DFT results

| formula | symmetry | system | functional | remark | formation energy from the elements [eV per atom] | experimental value |
|---|---|---|---|---|---|---|
| SrY₂S₃ | P3̄m1 | - | GGA-PBEsol | - | -2.17 | - |
| Y8CAs3Se3 | R-3m | - | r2SCAN+rVV10 | - | -1.64 | - |
| CaSc3Ag4 | P4/mmm | - | r²SCAN | - | -0.24 | - |
| K₂ScRuO₆ | Fm3̄m | - | GGA-PBEsol | - | -1.88 | - |
| VO (vanadium monoxide) | Cmcm | - | r2SCAN+U | - | -2.11 | VO (face-centred cubic, Fm-3m): formation enthalpy -431.8 kJ/mol (298 K) |
| Hf₃Cu₆Ga₅ | Immm | - | r²SCAN | - | -0.34 | - |
| Cs₂Sr₂SbAsO₆ | P3 | - | r²SCAN | - | -2.19 | - |
| MgHg₄S₅ | P3m1 | - | MACE-MPA-0 (machine-learned potential) | - | -0.39 | - |
| ZrVN | P4/nmm | spin-paired calculation | r²SCAN | - | -1.36 | - |
| NbW3Se8 | Pmm2 | - | r²SCAN | doubtful: it includes the strain energy of another functional's geometry | -0.70 | - |
| BaIr₂Tl₅ | Immm | - | MACE-MPA-0 (machine-learned potential) | - | 0.05 | - |
| IrGa₂Sn | Cmcm | - | r²SCAN | - | -0.26 | - |
| Cd₂GeSiP₄ | I4̄ | - | r²SCAN | - | -0.23 | - |
| La₄RuNi₃ | Pmm2 | - | GGA-PBEsol | - | -0.25 | - |
| Hf₂CAs | P6₃/mmc | - | GGA-PBEsol | - | -1.04 | - |
| KSrNb₂O₆F | Imma | - | r²SCAN | - | -3.10 | - |
| C₄H₅AgN₄O₃ | P2₁ | - | r2SCAN+rVV10 | - | -0.15 | - |
| Y₂Ag₃AuAl₄ | P4̄m2 | - | r²SCAN | - | -0.44 | - |
| CsPdF3 | Pm-3m | - | r²SCAN | - | -2.14 | - |
| BaHo₂CuO₅ | Pnma | - | r²SCAN | - | -3.04 | - |
| Y₄Hf₃Ti₃O₁₈ | Cm | - | GGA-PBEsol | - | -3.42 | - |
| La2Y2Pb2C | I4/mmm | - | r²SCAN | - | -0.83 | - |
| C₁₁H₇NO₂ | P1̄ | - | r2SCAN+rVV10 | - | -0.03 | - |
| ZnHgPb₂O₆ | R3 | - | MACE-MPA-0 (machine-learned potential) | - | -0.97 | - |
| Tl2NbBr2Cl4 | C2/m | - | r2SCAN+rVV10 | - | -1.34 | - |
| LaNi₃Ga₂ | P6/mmm | - | r²SCAN | - | -0.50 | - |
| AlWO₄ | Cmmm | - | r2SCAN+U | - | -2.67 | - |
| K3Cr(CO3)(PO4) | P21/m | - | r2SCAN+U | - | -2.21 | - |
| Pd₇SnSb₂As₂ | I4/mmm | - | r²SCAN | - | -0.39 | - |
| InGa₃PBi₃ | Pmm2 | - | TM | doubtful: it includes the strain energy of another functional's geometry | 0.08 | - |
| Cs2Se | Pnma | - | vdW-DF-cx | - | -1.16 | - |
| ScOs3Be2Al6 | P6/mmm | - | r²SCAN | - | -0.41 | - |